Calculated properties

crystal, symmetry, method, result
La3IrPd2, Cmmm, r2SCAN, unit cell volume (Z = 4) 578.2 Å³
L12 Fe3Ni, -, PET-OMat-S (machine-learned potential), cell volume 46.35 Å³; number of formula units Z 1
WTi2VO8, P2/m, PBEsol, cell volume 125.9 Å³; number of atoms in the cell 12
LuPd4, I4/m, r2SCAN, conventional cell volume 164.3 Å³; number of formula units Z 2; volume per atom 16.43 Å³
Li4AgH3, R-3m, vdW-DF3-opt2, "unit cell volume (hexagonal axes, Z = 6) 481.9 Å³; volume per atom 10.04 Å³"
Heusler MnNi2Sn, Fm-3m, PBE, volume of the conventional unit cell 222.4 Å³; number of atoms in the cell 16
SnSiO4, Pc, PBEsol, unit cell volume 211.3 Å³; number of formula units Z 2; volume per atom 17.61 Å³
PoO2, Fm-3m, HSE06, unit cell volume (12 atoms) 159.6 Å³